Calculated properties

TiAlS3 (Pnma); SevenNet-0 (machine-learned potential); unit-cell volume (Z = 4): 346.8 Å³
monoclinic InLaTl2O4 (P2/m, No. 10); PBEsol; unit cell volume (8 atoms): 136.1 Å³
cubic Cu3PS4 (copper thiophosphate) (P-43m, No. 215); PET-OMAD-S (machine-learned potential); conventional cell volume (8 atoms): 134.1 Å³
tetragonal MnNb2Zr (P4/mmm, No. 123); MACE-MPA-0 (machine-learned potential); volume of the conventional unit cell: 70.24 Å³; number of formula units Z: 1
tetragonal ZrLuN2 (P4/mmm, No. 123); AM05; cell volume (Z = 1): 49.19 Å³; volume per atom: 12.30 Å³
Ti3Co2PtGeSi2 (Amm2); PBEsol; unit cell volume: 243.2 Å³; number of formula units Z: 2; volume per atom: 13.51 Å³
monoclinic PuMnCl5 (C2/c, No. 15); r2SCAN+U+rVV10; volume of the unit cell (28 atoms): 845.3 Å³
triclinic SiBS4 (P1, No. 1); r2SCAN+rVV10; volume of the conventional unit cell (12 atoms): 285.1 Å³
hexagonal Ga2Cd3HgY3 (P-62m, No. 189); r²SCAN; unit cell volume: 204.3 Å³; number of atoms in the cell: 9
cubic V4MgCdO8 (F-43m, No. 216); LDA; unit cell volume: 572.1 Å³; number of formula units Z: 4
orthorhombic PtScSi (Pnma, No. 62); PBEsol; conventional cell volume: 195.2 Å³; number of formula units Z: 4
rhombohedral SnMnNi2O6 (R3, No. 146); r2SCAN+U; unit cell volume (hexagonal axes): 306.3 Å³; number of atoms in the cell: 30
monoclinic FeK2SbSe4 (C2/m, No. 12); r2SCAN+rVV10; unit cell volume (32 atoms): 1033 Å³; volume per atom: 32.28 Å³
tetragonal Ru4NdLa4As2P2O6 (I4/mmm, No. 139); r²SCAN; unit cell volume: 675.6 Å³; number of formula units Z: 2; volume per atom: 17.78 Å³
tetragonal WSc2Si2 (P4/mbm, No. 127); r²SCAN; unit cell volume (Z = 2): 170.5 Å³
rhombohedral Al2GaInO6 (R3, No. 146); PBEsol; volume of the unit cell (hexagonal axes): 309.9 Å³; number of atoms in the cell: 30; volume per atom: 10.33 Å³
Ti2RuSi2 (C2/m); rSCAN; volume of the conventional unit cell: 146.7 Å³; number of atoms in the cell: 10
Nd4As5Te3 (Pm); r2SCAN+rVV10; unit-cell volume (12 atoms): 313.1 Å³
rhombohedral MgBe3S2Se2 (R3m, No. 160); r²SCAN; unit cell volume (hexagonal axes, 24 atoms): 426.5 Å³
tetragonal PuCuBa2O6 (I4/m, No. 87); r2SCAN+U; volume of the conventional unit cell: 290.8 Å³; number of formula units Z: 2
Hf5Ge4 (Pnma); r²SCAN; conventional cell volume (Z = 4): 669.6 Å³; volume per atom: 18.60 Å³
orthorhombic Pt2Ni4W3 (Cmcm, No. 63); r²SCAN; volume of the unit cell: 476.3 Å³; number of atoms in the cell: 36; volume per atom: 13.23 Å³
rhombohedral LaSr7Ba24O32 (R3m, No. 160); r2SCAN0; volume of the unit cell (hexagonal axes, Z = 3): 3863 Å³
RbFe2O4 (C2/m); r2SCAN+U; unit cell volume: 408.0 Å³; number of formula units Z: 4; volume per atom: 14.57 Å³
Li2ZrF6 (P-31m); HSE06; unit cell volume: 100.5 Å³; number of atoms in the cell: 9; volume per atom: 11.17 Å³
demicheleite-(I) (bismuth sulfoiodide) (Pnma, No. 62); PBE (remark: it relaxed far from the starting structure); cell volume (Z = 4): 421.6 Å³
hexagonal Mo2PtWS8 (P-6m2, No. 187); r2SCAN+D3(BJ); cell volume: 219.1 Å³; number of atoms in the cell: 12; volume per atom: 18.25 Å³
trigonal CuYTe2 (P3m1, No. 156); r2SCANh; conventional cell volume: 113.2 Å³; number of atoms in the cell: 4
cadmoselite (cadmium selenide); PBEsol; cell volume V: 112.1 Å³; number of formula units Z: 2
Sr2Zn3Ge5 (P-4m2); BEEF-vdW; conventional cell volume: 225.7 Å³; number of formula units Z: 1; volume per atom: 22.57 Å³
tetragonal Ga3InCd (I4mm, No. 107); r²SCAN; cell volume (10 atoms): 214.2 Å³
tetragonal Ba7Sb3O2 (I4/mmm, No. 139); r2SCAN+rVV10; volume of the unit cell: 817.7 Å³; number of formula units Z: 2